the study of adsorption in HSE06+D4 (starting from r2SCAN's structures) run on (001)-oriented PdF2 surface (Pbca), slab: large finished: energy of adsorption of CO from the D4-corrected HSE06 hybrid functional = -0.25 eV